Compound & Space group & Case & Functional & Remark & Result \\
\hline
Bi$_{2}$Ca$_{2}$OSr$_{2}$ & I4/mmm, No. 139 & - & r²SCAN with spin–orbit coupling & The undoped crystal's own electrons and holes change the coefficient by 10 μV/K or more up to 10¹⁸ per cm³ at 900 K, and the second set's often at heavier doping and lower temperature too. Those values hang on the gap, and on giving electrons and holes the same relaxation time. r2SCAN usually makes a gap too narrow. HSE06 gives these bands a gap of 0.75 eV & S$_{undoped}$(300 K) with DOS scattering -326 μV/K; S$_{undoped}$(600 K) with DOS scattering -241 μV/K; S$_{undoped}$(900 K) with DOS scattering -179 μV/K \\
Ba$_{5}$Ca$_{5}$Sr$_{2}$ & C2/m, No. 12 & - & DFT-r2SCAN & - & magnetic moment 0.00 μ_B/atom \\
Ca$_{2}$CuNPd & P4/mmm, No. 123 & - & DFT-r2SCAN & - & ΔH$_{f}$ -0.61 eV/atom \\
As$_{2}$SbSc$_{6}$Te$_{3}$ & C2/m, No. 12 & - & DFT-r2SCAN & - & stiffness coefficient c$_{44}$ 69.8 GPa; stiffness coefficient c$_{55}$ 41.9 GPa; stiffness coefficient c$_{66}$ 38.0 GPa; stiffness coefficient c$_{15}$ 12.1 GPa; stiffness coefficient c$_{25}$ -6.4 GPa; stiffness coefficient c$_{35}$ -4.9 GPa \\
CaGe$_{2}$Rh$_{3}$ & P6/mmm, No. 191 & - & MS1 & - & ΔH$_{f}$ -0.80 eV/atom \\
U$_{2}$(C$_{2}$O$_{4}$)F$_{6}$·2H$_{2}$O & C2/c, No. 15 & - & DFT-HSE06 & - & theoretical band gap E$_{g}$ 3.48 eV \\
F$_{5}$Li$_{2}$V & C2/c, No. 15 & - & r²SCAN+U & - & dE_g/dP -6.5 meV/GPa; theoretical change in band gap per unit volumetric strain 0.38 eV; theoretical direct-gap volume deformation potential a$_{V}$ 0.38 eV; d(log moment)/d(log volume) 0.04; B 58.0 GPa \\
In$_{2}$Mg$_{2}$S$_{5}$ & R3m, No. 160 & - & DFT-HSE06 & - & theoretical band gap E$_{g}$ 1.89 eV \\
AuGaMn$_{4}$N$_{2}$ & P$\bar{6}$m2, No. 187 & - & DFT-r2SCAN & - & DOS(E$_{F}$) 0.43 per eV per atom \\
Mn$_{9}$Ta$_{2}$Zr & R$\bar{3}$m, No. 166 & - & DFT-r2SCAN & - & average QTAIM charge of Zr 1.48 e; average QTAIM charge of Ta 0.63 e; average QTAIM charge of Mn -0.30 e \\
orthorhombic Bi$_{2}$O$_{5}$Si & Cmc2$_{1}$, No. 36 & (100)-plane biaxial strain: -1% & DFT-PBEsol & - & wavenumber of the lowest-lying optical phonon at the Brillouin zone centre (negative if imaginary) 60.46 cm-1; mean electronic dielectric constant ε$_{∞}$ 5.041; long-wavelength index of refraction (isotropic average) 2.245 \\
NbS$_{2}$Se$_{2}$Sn & P$\bar{3}$m1, No. 164 & (0001)-plane biaxial strain: +1.2% & r²SCAN+D3(BJ) & without LO-TO splitting & highest phonon wavenumber at q = 0 (without LO–TO splitting) 358 cm-1 \\
MoTeO6 & R-3 & - & DFT-HSE06 & - & theoretical band gap E$_{g}$ 2.88 eV \\
La2(SO4)(SeO3)2 & C2/c & - & DFT-r2SCAN & - & calculated density 4.85 g/cm^3; energy above the convex hull of competing phases -17 meV per atom; energy of cohesion 5.12 eV/atom \\
C$_{18}$H$_{14}$ClN$_{3}$O$_{3}$ & P$\bar{1}$, No. 2 & - & r²SCAN+rVV10 & - & conduction-band density-of-states effective mass 6.1 m_0; N$_{c}$ at 300 K 3.7e+20 cm^-3; energy distance from the lowest conduction band to the next 0.15 eV; valence-band hole effective mass 17 m_0; hole density-of-states effective mass 9.3 m_0; valence band effective density of states N$_{v}$ at 300 K 7.1e+20 cm^-3 \\
ordered Rb₀.₅Li₀.₅HgCl₃ & R3̄, no. 148 & - & r²SCAN+rVV10 & - & first-neighbor distance r(Li–Cl) 2.58 Å; first-neighbor distance r(Hg–Cl) 2.64 Å; first-neighbor distance r(Rb–Cl) 3.28 Å \\